r2SCAN+rVV10 gives Cs<sub>2</sub>GeI<sub>2</sub>Cl<sub>4</sub> (space group I4/mmm) a nearest neighbours (Ge–Cl) of 2.33 Å, a nearest neighbours (Ge–I) of 2.71 Å and a nearest neighbours (Cs–Cl) of 3.69 Å.
r2SCAN predicts that Cs<sub>3</sub>Hg<sub>2</sub>PdF<sub>9</sub> (space group P-3m1) has a nearest neighbours (Pd–F) of 2.18 Å, a nearest neighbours (Hg–F) of 2.29 Å and a nearest neighbours (Cs–F) of 3.18 Å.
r2SCAN gives KTlRuF<sub>6</sub> (space group I-4m2) a nearest neighbours (Ru–F) of 1.88 Å, a nearest neighbours (K–F) of 2.96 Å and a nearest neighbours (Tl–F) of 2.96 Å.
r2SCAN predicts that B20 MnSi (space group P213) has a nearest neighbours (Mn–Si) of 2.32 Å.
r2SCAN predicts that NbNi<sub>4</sub>Ge<sub>2</sub> (space group P4<sub>2</sub>/mnm) has a nearest neighbours (Ni–Ge) of 2.33 Å and a nearest neighbours (Nb–Ge) of 2.78 Å.
r2SCAN predicts that La<sub>3</sub>Pd<sub>3</sub>Ag (space group C2/m) has a nearest neighbours (Pd–Ag) of 2.71 Å, a nearest neighbours (Pd–Pd) of 2.73 Å and a nearest neighbours (La–Pd) of 2.98 Å.
r2SCAN gives B19 TiPd (space group Pmma) a nearest neighbours (Ti–Pd) of 2.73 Å.
r2SCAN+rVV10 gives SrCa2ZnSe4 (space group Cmcm) a nearest neighbours (Zn–Se) of 2.42 Å, a nearest neighbours (Ca–Se) of 2.85 Å and a nearest neighbours (Sr–Se) of 3.16 Å.
r2SCAN gives Hf6SnC (space group R-3) a nearest neighbours (Hf–C) of 2.25 Å and a nearest neighbours (Hf–Sn) of 3.10 Å.
r2SCAN gives NaPbIF<sub>2</sub> (space group Cmcm) a nearest neighbours (Na–F) of 2.30 Å, a nearest neighbours (Pb–F) of 2.42 Å and a nearest neighbours (Pb–I) of 3.49 Å.
r2SCAN gives MnScInS<sub>4</sub> (space group Imma) a nearest neighbours (In–S) of 2.46 Å, a nearest neighbours (Mn–S) of 2.55 Å and a nearest neighbours (Sc–S) of 2.58 Å.
r2SCAN+rVV10 predicts that PbDyAgCl<sub>6</sub> (space group P-31c) has a nearest neighbours (Dy–Cl) of 2.64 Å, a nearest neighbours (Ag–Cl) of 2.73 Å and a nearest neighbours (Pb–Cl) of 2.88 Å.